P6<sub>3</sub>/mmc barium nickelate (10-10)/R-3m aluminum carbide (0001) heterostructure | r2SCAN+rVV10 with HSE06 band edges | valence band offset of BaNiO<sub>3</sub> with respect to Al<sub>4</sub>C<sub>3</sub>: -1.97 eV | conduction band offset of BaNiO<sub>3</sub> with respect to Al<sub>4</sub>C<sub>3</sub>: -0.91 eV
ordered Mg<sub>0.25</sub>Zn<sub>0.75</sub>Se (P-43m, no. 215), negative charge carriers (e⁻) | r2SCAN + SOC | Seebeck coefficient at 600 K and a carrier concentration of 1e+18 cm⁻³: -342 μV K⁻¹ | Seebeck coefficient at 600 K and a carrier concentration of 1e+19 cm⁻³: -160 μV K⁻¹ | Seebeck coefficient at 600 K and a carrier concentration of 1e+20 cm⁻³: -49 μV K⁻¹